Computed values

Rb1 S3 Sb1 [P21, No. 4] by r2SCAN+rVV10 => electron effective mass at 18° from [10−1] 0.55 mₑ, electron effective mass along [010] 0.86 mₑ, electron effective mass at 11° from [101] 1.3 mₑ
Gd1 Rb2 S4 Y1 [P-3m1, No. 164] by r2SCAN+rVV10 shifted to the HSE06 gap => energy at which direct absorption first reaches 1 per micrometre 3.71 eV, calculated absorption onset relative to the band gap 0.43 eV, energy at which direct absorption first reaches 10 per micrometre 3.92 eV, coefficient of direct absorption for 589 nm light 0.00 per μm, ideal solar conversion efficiency of a 0.5 micron thick PV cell without phonon-assisted absorption 0.9 %
Co1 Ni1 Sb1 [P4/nmm, No. 129] by r2SCAN => magnetic moment 0.0 Bohr magnetons per atom
H6 S1 Si2 [Pbcn, No. 60] by r2SCAN+rVV10 => a-axis hole effective mass 4.9 mₑ, effective hole mass along the crystallographic c axis 11 mₑ, mh* (∥ b) 20 mₑ
Al2 Pt2 Sr1 [I4/mmm, No. 139], (103)-oriented surface, outermost layer Al, subsurface Pt by r2SCAN => work function 3.6 eV
Cu1 Pd1 Sn1 Ti1 [F-43m, No. 216] by r2SCAN => Drude plasma energy ħΩ_p 4.20 eV, √⟨v_F²⟩ 4.77 ×10⁵ m/s, ρ·λ 13.5 ×10⁻¹⁶ Ω m²
LiBaTe2 [P4/nmm] by HSE06 => calculated band-gap energy 0.0 eV
Co2 Na7 O6 Rb1 [C2/m, No. 12], at 300 K by r2SCAN+U => 50% thermal conductivity accumulation frequency 83 1/cm, 90% thermal conductivity accumulation frequency 287 1/cm
Ac2 O4 [C2/m, No. 12] by r2SCAN => average net Bader charge per Ac atom 2.27 e, average net Bader charge per O atom -1.13 e
V7Ga [I4/mmm], (001) surface, ending in VGa over 2 V by r2SCAN => work function 3.6 eV
Ba2CuSi2O7 [P-421m], O 1s core level, reference: IrO2, in space group 136 by r2SCAN => core-electron binding energy (CEBE) measured from the VB top 529.15 eV, core-level shift -0.85 eV, initial-state contribution to the core-level shift -3.09 eV, final-state relaxation component of ΔBE 2.24 eV
F6 Hg2 Ni2 S1 [Fd-3m, No. 227] by r2SCAN+U => antiferromagnetic ordering temperature 2.8 K, mean-field ordering temperature 29 K, ΘCW -86 K, magnon band width 14 meV
BaMn(PO4)2 [C2/m] by r2SCAN+U => magnetic moment 0.0 Bohr magnetons per atom
Ba2 In1 Rh4 Sn1 [P-3m1, No. 164] by r2SCAN => Drude plasma energy ħΩ_p 3.04 eV, √⟨v_F²⟩ 4.71 ×10⁵ m/s, ρ·λ 29.3 ×10⁻¹⁶ Ω m², lowest Drude plasma frequency 0.53 eV, Drude plasma energy (maximum over directions) 3.70 eV, figure of merit ρλ along the optimal transport axis 19.8 ×10⁻¹⁶ Ω m²
Y2 Zn1 [P4/mmm, No. 123] by PET-MAD-S 1.6 (machine-learned potential) => enthalpy of formation -0.3 eV atom⁻¹
CaInSn [P21/c] by r2SCAN => Drude plasma energy ħΩ_p 1.72 eV, √⟨v_F²⟩ 4.23 ×10⁵ m/s, ρ·λ 80.6 ×10⁻¹⁶ Ω m², lowest Drude plasma frequency 1.13 eV, Drude plasma energy (maximum over directions) 2.02 eV, figure of merit ρλ along the optimal transport axis 59.6 ×10⁻¹⁶ Ω m²